Computed values

Ru$_{6}$ZnAl$_{5}$ (#71) was studied in r2SCAN meta-GGA, where its plasma frequency equals 6.04 eV, its rms Fermi velocity equals 4.72 ×10⁵ m/s, its resistivity times mean free path equals 7.03 ×10⁻¹⁶ Ω m², its lowest plasma frequency equals 5.69 eV, its highest plasma frequency equals 6.42 eV and its resistivity times mean free path along best axis equals 6.45 ×10⁻¹⁶ Ω m².

Nb$_{3}$WMn$_{4}$ (#47) was studied in r2SCAN meta-GGA, where its plasma frequency equals 4.86 eV, its rms Fermi velocity equals 5.75 ×10⁵ m/s, its resistivity times mean free path equals 12.4 ×10⁻¹⁶ Ω m², its lowest plasma frequency equals 4.52 eV, its highest plasma frequency equals 5.06 eV and its resistivity times mean free path along best axis equals 11.3 ×10⁻¹⁶ Ω m².

Within r2SCAN meta-GGA, CaIn$_{3}$ (#194) is found to have a plasma frequency of 5.56 eV, a rms Fermi velocity of 8.96 ×10⁵ m/s, a resistivity times mean free path of 15.3 ×10⁻¹⁶ Ω m², a lowest plasma frequency of 5.40 eV, a highest plasma frequency of 5.85 eV and a resistivity times mean free path along best axis of 13.9 ×10⁻¹⁶ Ω m².

Within r2SCAN meta-GGA, CaNi4B4 (P42/n) is found to have a plasma frequency of 3.80 eV, a rms Fermi velocity of 3.66 ×10⁵ m/s, a resistivity times mean free path of 13.0 ×10⁻¹⁶ Ω m², a lowest plasma frequency of 3.54 eV, a highest plasma frequency of 4.29 eV and a resistivity times mean free path along best axis of 11.5 ×10⁻¹⁶ Ω m².

Sc3Hf2TiN6 (C2/m) was studied in r2SCAN meta-GGA, where its plasma frequency equals 4.96 eV, its rms Fermi velocity equals 6.14 ×10⁵ m/s, its resistivity times mean free path equals 13.1 ×10⁻¹⁶ Ω m², its lowest plasma frequency equals 4.47 eV, its highest plasma frequency equals 5.39 eV and its resistivity times mean free path along best axis equals 11.9 ×10⁻¹⁶ Ω m².

MnNi$_{7}$Bi$_{2}$As$_{2}$ (#139) was studied in r2SCAN meta-GGA, where its plasma frequency equals 4.22 eV, its rms Fermi velocity equals 4.77 ×10⁵ m/s, its resistivity times mean free path equals 15.0 ×10⁻¹⁶ Ω m², its lowest plasma frequency equals 2.67 eV, its highest plasma frequency equals 4.81 eV and its resistivity times mean free path along best axis equals 11.8 ×10⁻¹⁶ Ω m².

Within r2SCAN meta-GGA, CaPd$_{5}$In$_{2}$ (#139) is found to have a plasma frequency of 4.87 eV, a rms Fermi velocity of 6.66 ×10⁵ m/s, a resistivity times mean free path of 14.3 ×10⁻¹⁶ Ω m², a lowest plasma frequency of 4.78 eV, a highest plasma frequency of 5.04 eV and a resistivity times mean free path along best axis of 14.2 ×10⁻¹⁶ Ω m².

Within r2SCAN+rVV10, K$_{3}$LiU$_{2}$Se$_{6}$ (#12) is found to have a plasma frequency of 0.37 eV, a rms Fermi velocity of 1.02 ×10⁵ m/s, a resistivity times mean free path of 395 ×10⁻¹⁶ Ω m², a lowest plasma frequency of 0.06 eV, a highest plasma frequency of 0.49 eV and a resistivity times mean free path along best axis of 226 ×10⁻¹⁶ Ω m².